* Ti$_2$(CN$_2$)N$_2$ (P$\bar{3}$m1, trigonal): r2SCAN+rVV10 unit cell volume 93.73 Å³, number of atoms in the cell 7, volume per atom 13.39 Å³
* TbAuCd (P$\bar{6}$2m, hexagonal): r2SCAN unit cell volume 203.3 Å³, number of formula units Z 3